Within r2SCAN, AcCuSbH (space group P3m1) is found to have a size of the H NMR quadrupolar coupling CQ of 0.018 MHz and a maximum hydrogen nuclear quadrupole resonance (NQR) frequency of 0.013 MHz.
Sr2ZnMoO6 (space group C2/m) was studied in r2SCAN, where its size of the Zn NMR quadrupolar coupling CQ equals 1.37 MHz, its maximum zinc nuclear quadrupole resonance (NQR) frequency equals 0.398 MHz, its electric field gradient Vzz at Mo equals 1.03 ×10²¹ V/m², its EFG asymmetry parameter η at the Mo site equals 0.38, its size of the Mo NMR quadrupolar coupling CQ equals 0.547 MHz and its maximum molybdenum nuclear quadrupole resonance (NQR) frequency equals 0.160 MHz.